First-principles data

Crystal & Space group & Method & Result \\
\hline
Zr$_{2}$TiCu$_{3}$ & No. 123 & EAM (force field) & volume of the conventional unit cell 93.89 Å³; number of formula units Z 1; volume per atom 15.65 Å³ \\
PrAuSb2 & P4/nmm & r2SCAN+rVV10 & unit cell volume 203.4 Å³; number of atoms in the cell 8 \\
Ti$_{6}$NiBi$_{2}$ & No. 189 & BEEF-vdW & volume of the conventional unit cell 167.7 Å³; number of atoms in the cell 9 \\
LaYNi$_{4}$Ga$_{2}$ & No. 187 & LDA & unit-cell volume 129.6 Å³; number of formula units Z 1; volume per atom 16.20 Å³ \\
Hf2TiPtS8 & P2/m & HSE06+D3 & cell volume V 251.4 Å³; number of atoms in the cell 12 \\
ScAl2B6 & P6/mmm & PBEsol & volume of the unit cell (9 atoms) 79.56 Å³ \\
Co$_{3}$Ni$_{4}$Cu & No. 156 & MACE-MPA-0 (machine-learned potential) & conventional cell volume 88.46 Å³; number of atoms in the cell 8 \\
PdPtAs4 & P21/c & PET-OMAD-S (machine-learned potential) & unit-cell volume (Z = 2) 215.2 Å³ \\
InGa$_{2}$AlP$_{4}$ & No. 25 & r2SCAN & cell volume V 172.8 Å³; number of formula units Z 1 \\
LiBaPO$_{4}$ & No. 173 & PBE & unit cell volume 203.0 Å³; number of formula units Z 2; volume per atom 14.50 Å³ \\
NpAl$_{3}$ & No. 221 & HSE06 & volume of the conventional unit cell 76.09 Å³; number of formula units Z 1 \\
LiZn$_{3}$ & No. 194 & r2SCAN & unit cell volume (Z = 2) 110.3 Å³; volume per atom 13.78 Å³ \\
CdZr$_{3}$N & No. 47 & HSE06 & unit-cell volume (Z = 1) 92.81 Å³; volume per atom 18.56 Å³ \\
IrPt2NiSi2 & R-3m & LDA & unit-cell volume (hexagonal axes, Z = 3) 260.2 Å³ \\
ZnAl$_{2}$SnBi$_{4}$ & No. 121 & HSE06 & unit cell volume 534.8 Å³; number of atoms in the cell 16 \\
zinc-blende GeC & F-43m & PBE & cell volume (8 atoms) 97.66 Å³; volume per atom 12.21 Å³ \\
Ag$_{2}$In & No. 63 & r2SCAN & volume of the conventional unit cell 227.1 Å³; number of atoms in the cell 12 \\
AlTaO$_{4}$ & No. 216 & r2SCAN & volume of the unit cell 566.1 Å³; number of atoms in the cell 24 \\
Ta$_{2}$AgCu$_{3}$ & No. 156 & EAM (force field) & unit cell volume 88.74 Å³; number of formula units Z 1 \\
BaCu$_{2}$(PO$_{4}$)$_{2}$ & No. 2 & r2SCAN & unit-cell volume (Z = 1) 161.3 Å³ \\
TiPdRhGa & No. 119 & r2SCAN & unit cell volume 115.0 Å³; number of atoms in the cell 8; volume per atom 14.37 Å³ \\
Cd$_{2}$SnGeAs$_{4}$ & No. 121 & LDA & volume of the unit cell (16 atoms) 412.6 Å³ \\
1T-PtSe2 & P-3m1 & PBE+D3(BJ) & unit cell volume 59.35 Å³; number of atoms in the cell 3; volume per atom 19.78 Å³ \\
NaAlAs & No. 12 & LDA & cell volume V 253.7 Å³; number of formula units Z 4 \\
IrRhIn$_{2}$ & No. 225 & BEEF-vdW & conventional cell volume (16 atoms) 278.0 Å³; volume per atom 17.37 Å³ \\
CsSnIBr$_{2}$ & No. 123 & rSCAN & volume of the conventional unit cell (Z = 1) 214.2 Å³; volume per atom 42.84 Å³ \\
BeF2 & Ibam & PBE+D3(BJ) & unit-cell volume (Z = 4) 137.9 Å³ \\
Ti$_{3}$Re$_{3}$BeSi$_{2}$ & No. 189 & PBE & cell volume (9 atoms) 125.4 Å³; volume per atom 13.93 Å³ \\
ScPd$_{2}$Hg & No. 225 & r2SCAN+rVV10 & cell volume (Z = 4) 273.6 Å³ \\
NaN$_{3}$ & No. 12 & LDA & conventional cell volume 101.4 Å³; number of atoms in the cell 8 \\
Zr$_{3}$Li$_{3}$Cu$_{2}$ & No. 189 & r2SCAN & volume of the conventional unit cell (Z = 1) 148.9 Å³ \\
B1 CsBr & - & LDA & unit cell volume (Z = 4) 346.5 Å³ \\